Simulation summary

SrAgPb2Cl8 in P2/m / r2SCAN+rVV10 / wavelength (dip in reflectance): 480 nm / reflectance (dip in reflectance): 9 %
tetragonal Ni2B in I4/mcm, #140, at 4.5 GPa / DFT (PBEsol) / lowest optical phonon at the zone centre (negative if imaginary): 165.7 cm⁻¹
trigonal Hf2TaSe4Te2 in P3m1, #156, +1% uniaxial strain along [1-100] / HSEsol+SOC / density of states within about 0.2 eV of the Fermi level: 0.307 states/eV per atom
tetragonal BaMgRuP in P4/nmm, #129 / r2SCAN+rVV10 / mean Bader basin volume (Ba): 30.9 Å³ / mean Bader basin volume (Mg): 34.6 Å³ / mean Bader basin volume (Ru): 16.8 Å³ / mean Bader basin volume (P): 21.6 Å³